{"formula": "NaAg₃ZrSe₂S₂", "sg": "Cmm2", "xc": "AM05", "calculated lowest direct bandgap [eV]": 1.657}
{"formula": "CAsF5N2OS2", "sg": "P21/c", "xc": "HSE06+D3", "calculated lowest direct bandgap [eV]": 4.093}